Calculations on LuBi₂S₄Cl (C2/m) with r2SCAN with spin-orbit coupling yield a valence-band-edge spin splitting calculated with r²SCAN of 0.000 meV, a r2SCAN-calculated Rashba SOC parameter α of the VB edge of 0.00 eV Å, a spin splitting at the bottom of the conduction band with the r2SCAN meta-GGA of 0.000 meV, a Rashba coupling strength α_R at the bottom of the conduction band in r2SCAN of 0.00 eV Å and a r2SCAN VBM valley splitting of 0.000 meV.